Computed values

Crystal, Symmetry, System, Theory, Remark, Result
P2Sr2Zn, "Cmc2_1, no. 36", P_Zn, hybrid DFT (HSE06), further charges may be stable, transition level above valence band (+3/+1) 0.13 eV; transition level below conduction band (+3/+1) 1.42 eV; transition level above valence band (+1/-1) 0.65 eV; transition level below conduction band (+1/-1) 0.89 eV; transition level above valence band (-1/-3) 1.43 eV; transition level below conduction band (-1/-3) 0.12 eV
HfSiO4, I41/amd, N on O's site next to interstitial H, DFT (r2SCAN), N_O–H_i(-2) is lower with its parts further apart, transition level above valence band (0/-2) 5.13 eV
tetradymite-type Sb2SeTe2, -, F_Te, hybrid DFT (HSE06), further charges may be stable, transition level above valence band (+1/0) 0.35 eV; transition level below conduction band (+1/0) 0.00 eV
GeO5Pb3, "P2_1, no. 4", Al_Ge, hybrid DFT (HSE06), further charges may be stable, transition level above valence band (0/-1) 0.40 eV; transition level below conduction band (0/-1) 2.90 eV
BCu2GaS4, "I-4, no. 82", "V_Cu, 2c site (0, 0.5, 0.25)", DD-RSH-CAM, -, transition level above valence band (0/-1) 0.82 eV; transition level below conduction band (0/-1) 2.71 eV
Li5O5Ta, "C2/m, no. 12", "C_O, 2d position, fractional coordinates 0, 0.5, 0.5", r²SCAN with HSE06 band edges, further charges may be stable, transition level above valence band (+4/+2) 2.24 eV; transition level below conduction band (+4/+2) 3.13 eV; transition level above valence band (+2/+1) 2.43 eV; transition level below conduction band (+2/+1) 2.94 eV; transition level above valence band (+1/-1) 2.96 eV; transition level below conduction band (+1/-1) 2.41 eV
"hydrogenated amorphous silicon, with 10% H", -, "holes trapped by the film itself, arithmetic mean over sites", hybrid DFT (HSE06), this method failed its lab check in oxides; a learned potential made the glass, transition level above valence band (+1/0) 0.19 eV; transition level below conduction band (+1/0) 1.29 eV
Be2CdSe3, "Fdd2, no. 43", Se_Cd, r²SCAN with HSE06 band edges, further charges may be stable, transition level above valence band (+2/+1) 0.27 eV; transition level below conduction band (+2/+1) 3.07 eV; transition level above valence band (+1/0) 0.73 eV; transition level below conduction band (+1/0) 2.61 eV; transition level above valence band (0/-2) 1.81 eV; transition level below conduction band (0/-2) 1.53 eV
CaGeLi2O4, "I-42m, no. 121", Ca_Li, DD-RSH-CAM, -, transition level above valence band (+1/-1) 6.81 eV; transition level below conduction band (+1/-1) 1.38 eV
CaSb2Zn2, "P-3m1, no. 164", La_Ca, hybrid DFT (HSE06), further charges may be stable, transition level above valence band (+1/0) 0.50 eV; transition level below conduction band (+1/0) 0.00 eV
Al2As4Sr3, "C2/c, no. 15", "V_As, Wyckoff site 8f, x = 0.16, y = 0.08, z = 0.57", DD-RSH-CAM, further charges may be stable, transition level above valence band (0/-1) 1.43 eV; transition level below conduction band (0/-1) 0.48 eV
zinc blende GaP, -, V_P-V_Ga pair, hybrid DFT (HSE06), -, transition level above valence band (+2/+1) 0.06 eV; transition level below conduction band (+2/+1) 2.18 eV; transition level above valence band (+1/0) 0.35 eV; transition level below conduction band (+1/0) 1.89 eV; transition level above valence band (0/-2) 1.00 eV; transition level below conduction band (0/-2) 1.24 eV
Ba2Ga2MgP4, "C2/m, no. 12", Fe_Mg, r²SCAN with HSE06 band edges, -, transition level above valence band (+3/+2) 0.29 eV; transition level below conduction band (+3/+2) 0.62 eV; transition level above valence band (+2/0) 0.53 eV; transition level below conduction band (+2/0) 0.38 eV
β-Si3N4, P63/m, Hf on Si's site next to Mg on Si's site, DFT (r2SCAN), -, transition level above valence band (0/-1) -0.05 eV; transition level above valence band (-1/-2) 1.03 eV
InGaZnO4, P2/m, "W on In's site next to interstitial H, an ordered alloy", hybrid DFT (HSE06), at or just beyond a band edge in HSE06, transition level above valence band (+2/+1) 3.10 eV; transition level below conduction band (+2/+1) -0.12 eV
4H-CSi, "P6_3mc, no. 186", C_i-Mg_Si pair, hybrid DFT (HSE06), Mg_Si–C_i can rearrange into a lower defect, transition level above valence band (+1/0) 0.93 eV; transition level below conduction band (+1/0) 2.21 eV; transition level above valence band (0/-1) 1.87 eV; transition level below conduction band (0/-1) 1.27 eV; transition level above valence band (-1/-2) 2.51 eV; transition level below conduction band (-1/-2) 0.63 eV